DFT results

Calculations on Ta2NbAsC2 (space group Pm) with r2SCAN yield a cell volume (6 atoms) of 86.79 Å³.
With vdW-DF2, we obtain for PtTeCl2 (space group P-1) a unit cell volume (8 atoms) of 220.7 Å³ and a volume per atom of 27.59 Å³.
With PBEsol, we obtain for gamma-Nb4N3 (space group I4/mmm) a unit cell volume (14 atoms) of 162.3 Å³ and a volume per atom of 11.60 Å³.
Calculations on YAl2Ga2 (space group I4/mmm) with HSE06 yield a volume of the unit cell (10 atoms) of 198.3 Å³.
Calculations on YHfPt4Ga2 (space group P-6m2) with BEEF-vdW yield a unit cell volume (Z = 1) of 147.4 Å³.
Calculations on SrLa3Te4 (space group Cmmm) with PBEsol yield a unit cell volume (16 atoms) of 530.9 Å³.
With PBEsol, we obtain for CsTlInNbTe4 (space group I222) a cell volume V of 594.8 Å³ and a number of formula units Z of 2.
Calculations on NiPdSn8 (space group C222) with PBEsol yield a volume of the unit cell of 458.0 Å³, a number of atoms in the cell of 20 and a volume per atom of 22.90 Å³.